crystal	symmetry	theory	mean separation ⟨d⟩ between sulfur and its 4 closest neighbors [Å]	mean separation ⟨d⟩ between selenium and its 4 closest neighbors [Å]
Sc2Ag2Ti2Se7S	Cm	r2SCAN	2.509	2.631
MgCd4Se3S2	C2	HSE06	2.534	2.641